| crystal | symmetry | system | theory | remark | result |
|---|---|---|---|---|---|
| MgLi2SiS2Se2 | C2 | - | PBEsol | - | effective mass of electrons 0.28 m0 |
| Al2TeSe2 | I41md | Cr on Al's site | r2SCAN+rVV10 with HSE06 band edges | - | emission FWHM at 300 K for electron capture in charge state 0 0.33 eV |
| Y$_{4}$Na$_{5}$Si$_{4}$O$_{16}$F | I-4, tetragonal | conduction electrons | r2SCAN+SOC | - | Seebeck coefficient at 300 K and a carrier concentration of 1e+18 cm⁻³ -412 uV/K; Seebeck coefficient at 300 K and a carrier concentration of 1e+19 cm⁻³ -221 uV/K; Seebeck coefficient at 300 K and a carrier concentration of 1e+20 cm⁻³ -73 uV/K |
| AuInS2 | R-3m | - | r2SCAN | - | formation enthalpy -0.28 eV per atom |
| BaMg2Al2N4 | Cm | electrons | HSE06+SOC | - | Seebeck coefficient at 600 K and a carrier concentration of 1e+18 cm⁻³ -593 uV/K; Seebeck coefficient at 600 K and a carrier concentration of 1e+19 cm⁻³ -396 uV/K; Seebeck coefficient at 600 K and a carrier concentration of 1e+20 cm⁻³ -207 uV/K; Seebeck coefficient at 600 K and a carrier concentration of 1e+21 cm⁻³ -70 uV/K |
| Sn$_{2}$SrCs$_{3}$Br$_{9}$ | P-3m1, trigonal | - | r2SCAN+rVV10 shifted to the HSE06 gap | - | index of refraction at 589 nm for light polarized perpendicular to the c-axis 2.15; c-axis refractive index at 589 nm 2.13 |
| Hg$_{2}$CdSeO$_{6}$(001) surface | P-1, triclinic | thickness t = 13.9 Å | r2SCAN | - | E$_{vac}$ − E$_{CBM}$ 5.89 eV |
| Bi$_{2}$Ni$_{2}$HfMg | I-42d, tetragonal | - | r2SCAN | may be too low, without LO-TO splitting | phonon cut-off frequency ν$_{max}$ 243 1/cm |
| MoBaAsO$_{6}$ | P312, trigonal | - | r2SCAN+U | - | effective mass of electrons 7.20 m0 |
| CuRh2Se4 | Fd-3m | - | r2SCAN | - | net transport spin polarization along the majority-spin direction 0.00 %; minimum plasma energy ħω_p over all directions 1.91 eV; largest principal plasma frequency 1.91 eV; ρλ product 27.0 10⁻¹⁶ Ω m²; ρλ along the best axis 27.0 10⁻¹⁶ Ω m²; ρ × λ (worst-case axis) 27.0 10⁻¹⁶ Ω m² |
| Nb$_{3}$TiLaBa$_{4}$O$_{15}$ | P3m1, trigonal | - | r2SCAN | - | energy above the convex hull 15 meV per atom; cohesive energy of the solid 6.57 eV per atom; ρ 6.25 g/cm3 |
| UMgF$_{5}$ | C2/c, monoclinic | - | HSE06 | - | max. abs. magnetic moment per U atom (within atomic spheres) 2.43 μ_B |
| Sr3N2 | C2/m | - | HSE06 | - | theoretical band gap 1.59 eV |
| TaHfB$_{4}$ | P6/mmm, hexagonal | - | r2SCAN | - | net transport spin polarization along the majority-spin direction 0.00 %; minimum plasma energy ħω_p over all directions 7.10 eV; largest principal plasma frequency 7.51 eV; ρλ product 9.0 10⁻¹⁶ Ω m²; ρλ along the best axis 8.6 10⁻¹⁶ Ω m²; ρ × λ (worst-case axis) 9.9 10⁻¹⁶ Ω m² |
| InSc$_{2}$Te$_{4}$ | Cmcm, orthorhombic | - | r2SCAN+rVV10 | - | Sc 3d PDOS at E$_{F}$ (states/eV/Sc atom) 0.17; In 5s PDOS at E$_{F}$ (states/eV/In atom) 0.36; In 5p PDOS at E$_{F}$ (states/eV/In atom) 0.048; Te 5s PDOS at E$_{F}$ (states/eV/Te atom) 0.005; Te 5p PDOS at E$_{F}$ (states/eV/Te atom) 0.12 |
| Rb2Li2ThO4 | C2/m | - | r2SCAN | - | energy above the convex hull 17 meV per atom; cohesive energy of the solid 4.91 eV per atom; ρ 5.50 g/cm3; formation enthalpy with spin-orbit coupling -2.477 eV per atom |